Computed values

Within r2SCAN+SOC, orthorhombic GaZn2LaGe in Imm2, #44 is found to have a volume of the conventional unit cell (10 atoms) of 196.0 Å³.
Within DFT (PBEsol), ScHf5N6 in C2/m is found to have a volume of the conventional unit cell (Z = 2) of 271.9 Å³.
Within r2SCAN+D3(BJ)-ATM, Hf3TiCN3 in Amm2 is found to have a volume of the conventional unit cell (Z = 2) of 180.7 Å³.
Within r2SCAN meta-GGA, Nb2Ti3N5 in I4/mmm is found to have a volume of the conventional unit cell of 201.1 Å³ and a number of formula units Z of 2.
orthorhombic Zn2RhCe in Cmcm, #63 was studied in r2SCAN meta-GGA, where its volume of the conventional unit cell equals 295.8 Å³ and its number of formula units Z equals 4.
Within DFT (PBE), tetragonal niobium monoarsenide (NbAs) in I4_1md, #109 is found to have a volume of the conventional unit cell of 141.8 Å³ and a number of formula units Z of 4.
Within MACE-MPA-0 (machine-learned potential), orthorhombic AlCu2 in Cmcm, #63 is found to have a volume of the conventional unit cell (12 atoms) of 152.2 Å³ and a volume per atom of 12.68 Å³.
orthorhombic CoFeY in Imma, #74 was studied in r2SCAN meta-GGA, where its volume of the conventional unit cell equals 193.4 Å³ and its number of atoms in the cell equals 12.
tetragonal SnZn2Cd3 in P4/mmm, #123 was studied in PET-OMAD-S (machine-learned potential), where its volume of the conventional unit cell (6 atoms) equals 118.4 Å³.
Within DFT (PBE), ZrAlCSi in R3m is found to have a volume of the conventional unit cell (hexagonal axes) of 176.8 Å³ and a number of formula units Z of 3.
Within PET-OMat-S (machine-learned potential), rhombohedral BeMgLi2N2 in R3m, #160 is found to have a volume of the conventional unit cell (hexagonal axes, Z = 3) of 158.8 Å³.
cubic SnV12GeSi2 in Fm-3, #202 was studied in PET-OMat-S (machine-learned potential), where its volume of the conventional unit cell (64 atoms) equals 878.7 Å³.
Within r2SCAN meta-GGA, CuNiS2 in P42/mmc is found to have a volume of the conventional unit cell of 130.7 Å³ and a number of atoms in the cell of 8.
Within SevenNet-l3i5 (machine-learned potential), HfNbTi2O8 in Cm is found to have a volume of the conventional unit cell (24 atoms) of 323.6 Å³.
monoclinic V2LiO5 in C2/m, #12 was studied in r2SCAN+U, where its volume of the conventional unit cell (Z = 4) equals 361.9 Å³.
Within DFT (PBEsol), RbKCaSnO4 in P2/m is found to have a volume of the conventional unit cell (Z = 1) of 121.5 Å³ and a volume per atom of 15.19 Å³.